We ran AMSET (on r2SCAN's bands) on Ca2MgZnAs2Cl2 (P21/m) and found that its μn in the cell is 92.5 cm2/V·s and its hole mobility in the cell is 29.5 cm2/V·s.